Simulation summary

Compound, Symmetry, System, Theory, Remark, Result
Ag3InGa2Se6, "I-4, No. 82", "Se vacancy, Wyckoff position 8g (0.23, 0.26, 0.12), chemical potential limit giving the lowest defect formation energy", r2SCAN+rVV10 with HSE06 band edges, further charges may be stable, "E_f(q = +2, E_F = E_VBM) 1.21 eV; E_f(q = 0, E_F = E_VBM) 1.55 eV; E_f(q = -1, E_F = E_VBM) 2.76 eV; E_f(q = -2, E_F = E_VBM) 4.32 eV"
perovskite SrHfS3, "Pnma, No. 62", "Hf-on-Sr antisite, growth conditions most conducive to defect formation", r2SCAN with HSE06 band edges, further charges may be stable, "E_f(q = +2, E_F = E_VBM) -2.67 eV; E_f(q = 0, E_F = E_VBM) 1.90 eV"
h-BN, P63/mmc, "N on B's site, in the growth that favours it most", r2SCAN+rVV10 with HSE06 band edges, "further charges may be stable; The perfect crystal gains by a distortion that a defect or a carrier set off in another calculation, so it is probably unstable at 0 K, and these numbers are for the undistorted form", "E_f(q = +2, E_F = E_VBM) 3.72 eV; E_f(q = +1, E_F = E_VBM) 4.08 eV; E_f(q = 0, E_F = E_VBM) 5.94 eV"
α-Li3AlF6, -, "F self-interstitial, growth conditions most conducive to defect formation", r2SCAN with HSE06 band edges, -, "E_f(q = +1, E_F = E_VBM) 0.80 eV; E_f(q = 0, E_F = E_VBM) 2.31 eV; E_f(q = -1, E_F = E_VBM) 5.25 eV"
Be2Ge2AsP3, C2, "Al on Be's site, in the growth that favours it most", r2SCAN with HSE06 band edges, -, "E_f(q = +1, E_F = E_VBM) -0.18 eV; E_f(q = 0, E_F = E_VBM) 1.25 eV"
B1 PbS, -, "Mo interstitial defect, growth conditions most conducive to defect formation", r2SCAN+rVV10 with HSE06 band edges, further charges may be stable, "E_f(q = +6, E_F = E_VBM) 1.87 eV; E_f(q = +5, E_F = E_VBM) 1.61 eV; E_f(q = +4, E_F = E_VBM) 1.38 eV; E_f(q = +3, E_F = E_VBM) 1.85 eV; E_f(q = +2, E_F = E_VBM) 2.48 eV"
orthorhombic SiS2, Ibam, "Al on Si's site, in the growth that favours it most", r2SCAN+rVV10 with HSE06 band edges, -, "E_f(q = +1, E_F = E_VBM) 1.93 eV; E_f(q = 0, E_F = E_VBM) 1.18 eV; E_f(q = -1, E_F = E_VBM) 2.18 eV"
DyAl3Cl12, "P3_112, No. 151", "O-for-Cl substitution, Wyckoff position 6c at (0.28, 0.13, 0.38), growth conditions giving the defect its lowest formation energy", r2SCAN+rVV10 with HSE06 band edges, -, "E_f(q = +1, E_F = E_VBM) 2.42 eV; E_f(q = 0, E_F = E_VBM) 2.89 eV; E_f(q = -1, E_F = E_VBM) 4.13 eV"
zinc blende GeSi, -, "Ga-for-Si substitution, growth conditions most conducive to defect formation", r2SCAN with HSE06 band edges, -, "E_f(q = 0, E_F = E_VBM) 0.51 eV; E_f(q = -1, E_F = E_VBM) 0.55 eV"
BaSb2B2O7, "R32, No. 155", "Sm-for-Sb substitution, growth conditions most conducive to defect formation", r2SCAN with HSE06 band edges, -, "E_f(q = +2, E_F = E_VBM) 2.53 eV; E_f(q = +1, E_F = E_VBM) 2.00 eV; E_f(q = 0, E_F = E_VBM) 2.57 eV"
CaIn2O4, "Fd-3m, No. 227", "N-for-O substitution, growth conditions most conducive to defect formation", r2SCAN with HSE06 band edges, -, "E_f(q = +2, E_F = E_VBM) 1.82 eV; E_f(q = +1, E_F = E_VBM) 2.11 eV; E_f(q = 0, E_F = E_VBM) 3.13 eV; E_f(q = -1, E_F = E_VBM) 5.32 eV"
pyrochlore Y2Ge2O7, Fd-3m, "Al on Ge's site, in the growth that favours it most", r2SCAN with HSE06 band edges, further charges may be stable, "E_f(q = +1, E_F = E_VBM) 1.16 eV; E_f(q = 0, E_F = E_VBM) 1.69 eV; E_f(q = -1, E_F = E_VBM) 2.66 eV"
SrCuScS3, "Cmcm, No. 63", "Mg-for-Sc substitution, growth conditions most conducive to defect formation", r2SCAN with HSE06 band edges, -, "E_f(q = 0, E_F = E_VBM) 0.92 eV; E_f(q = -1, E_F = E_VBM) 0.95 eV"
rock salt MgSe, "Fm-3m, No. 225", "Li-for-Mg substitution, growth conditions most conducive to defect formation", r2SCAN with HSE06 band edges, further charges may be stable, "E_f(q = 0, E_F = E_VBM) 0.82 eV; E_f(q = -1, E_F = E_VBM) 1.11 eV"
HfP2S6, "Fdd2, No. 43", "F-for-S substitution, Wyckoff site 16b, x = 0.01, y = 0.27, z = 0.33, growth conditions minimizing the defect formation energy", r2SCAN+rVV10 with HSE06 band edges, -, "E_f(q = +1, E_F = E_VBM) 0.27 eV; E_f(q = 0, E_F = E_VBM) 1.53 eV; E_f(q = -1, E_F = E_VBM) 2.88 eV"
zinc blende ZnS, -, "Si-for-S substitution, growth conditions most conducive to defect formation", r2SCAN with HSE06 band edges, -, "E_f(q = +4, E_F = E_VBM) 0.12 eV; E_f(q = +3, E_F = E_VBM) 0.69 eV; E_f(q = +1, E_F = E_VBM) 1.87 eV; E_f(q = 0, E_F = E_VBM) 2.95 eV; E_f(q = -1, E_F = E_VBM) 4.71 eV; E_f(q = -2, E_F = E_VBM) 7.35 eV"
tetragonal β-Bi2O3, -, "O self-interstitial, growth conditions most conducive to defect formation", r2SCAN with HSE06 band edges, further charges may be stable, "E_f(q = 0, E_F = E_VBM) 1.40 eV; E_f(q = -2, E_F = E_VBM) 4.32 eV"
Zn3TeS2, "Cc, No. 9", "S-on-Zn antisite, under growth conditions most conducive to the defect, on the 4a site at (0.04, 0.4, 0.03)", r2SCAN with HSE06 band edges, -, "E_f(q = +2, E_F = E_VBM) 2.74 eV; E_f(q = +1, E_F = E_VBM) 2.67 eV; E_f(q = 0, E_F = E_VBM) 3.21 eV; E_f(q = -1, E_F = E_VBM) 4.44 eV; E_f(q = -2, E_F = E_VBM) 6.10 eV"
Cu2AlBS4, "I-4, No. 82", "B vacancy, growth conditions most conducive to defect formation", r2SCAN with HSE06 band edges, -, "E_f(q = -3, E_F = E_VBM) 6.44 eV"
rhombohedral GeTe, -, "Sc-for-Ge substitution, growth conditions most conducive to defect formation", r2SCAN+rVV10 with HSE06 band edges, further charges may be stable, "E_f(q = +1, E_F = E_VBM) 0.54 eV; E_f(q = 0, E_F = E_VBM) 1.27 eV"
BaMoO4, "P2_1/m, No. 11", "Co-for-Mo substitution, growth conditions most conducive to defect formation", r2SCAN with HSE06 band edges, -, "E_f(q = +1, E_F = E_VBM) 1.90 eV; E_f(q = 0, E_F = E_VBM) 3.14 eV; E_f(q = -1, E_F = E_VBM) 5.70 eV; E_f(q = -2, E_F = E_VBM) 9.17 eV; E_f(q = -3, E_F = E_VBM) 13.69 eV"
Nb2O2(Se2O5)(SeO3)2, Pc, "interstitial Li, in the growth that favours it most", r2SCAN with HSE06 band edges, further charges may be stable, "E_f(q = +1, E_F = E_VBM) -1.57 eV"
In2GeS4, "Pnma, No. 62", "In vacancy, Wyckoff position 4c at (0.12, 0.25, 0.64), growth conditions giving the defect its lowest formation energy", r2SCAN with HSE06 band edges, -, "E_f(q = +1, E_F = E_VBM) 2.25 eV; E_f(q = -1, E_F = E_VBM) 2.52 eV; E_f(q = -3, E_F = E_VBM) 3.54 eV"
Mg2CdZnSe4, "I-42m, No. 121", "Co-for-Mg substitution, growth conditions most conducive to defect formation", r2SCAN+rVV10 with HSE06 band edges, -, "E_f(q = +2, E_F = E_VBM) 0.20 eV; E_f(q = +1, E_F = E_VBM) -0.10 eV; E_f(q = 0, E_F = E_VBM) 0.14 eV; E_f(q = -1, E_F = E_VBM) 2.83 eV"